Calculated properties

We ran r²SCAN+rVV10 on La₂Y₂S₃ [C2/m, monoclinic] and found that its density of states at the Fermi energy is 0.54 per eV per atom.

When Vac_Ag in AgZn₂GaSe₄ [I4̄2m, tetragonal] is calculated with HSE06 hybrid DFT (remark: further charges may be stable), the (-/+) defect level above the top of the valence band is 0.13 eV and the (-/+) defect level below the bottom of the conduction band is 1.70 eV.

We ran r2SCAN meta-GGA on SrCu₂Zn₃ [Cmcm, orthorhombic] and found that its Fermi-level DOS projected onto Sr 4d orbitals (per eV per Sr atom) is 0.73, its Fermi-level DOS projected onto Cu 3d orbitals (per eV per Cu atom) is 0.083 and its Fermi-level DOS projected onto Zn 3d orbitals (per eV per Zn atom) is 0.008.

When CdGeO₃ perovskite [Pnma, orthorhombic] is calculated with HSE06 hybrid DFT, the calculated energy gap is 2.9 eV.

When a film of tetragonal IrO₂(101) on orthorhombic Mg₂PN₃(100) is calculated with r²SCAN+rVV10 (remark: this method failed a lab check: work of separation), the ideal work of separation is 2.94 J m-2.

We ran PBEsol+D3 on Rb₂ZnTe₂ [Ibam, orthorhombic] and found that its calculated widest band gap in the vicinity of the Fermi level is 1.988 eV and its calculated HOMO-LUMO energy gap ΔEHL is 1.988 eV.

When MnFeNiSn [F-43m] is calculated with r2SCAN meta-GGA, the bulk elastic modulus is 144 GPa.

We ran r²SCAN+rVV10 on PdAsTe4 [P2/m] and found that its ε′(633 nm) is -1.3 and its ε″(633 nm) is 25.

We ran r2SCAN meta-GGA on SrTi₂Sb₂O [P4/mmm, tetragonal] and found that its N(EF) with SOC is 0.14 per eV per atom.

When a 2D sheet of MnNiSTe [R3m, rhombohedral] (1L) is calculated with r²SCAN+rVV10 (remark: doubtful), the cleaving energy is 0.4 J m-2.

We ran PBEsol+DMFT at 600 K with a fixed double counting, paramagnetic on inverse Heusler Fe₂CoGa and found that its calculated paramagnetic-phase band gap from dynamical mean-field theory is 0.0 eV, its max. local √⟨m_z²⟩ (DMFT) is 2.69 Bohr magnetons and its long-lived local magnetic moment (DMFT) is 2.43 Bohr magnetons.

When a film of rhombohedral NaInSe₂(101̄4) on cubic PtAs₂(110) is calculated with r²SCAN+rVV10, the ideal work of separation is 0.700 J m-2, the minimum distance across the interface d_min is 2.44 angstrom and the dipole-induced potential shift at the interface is -0.668 eV.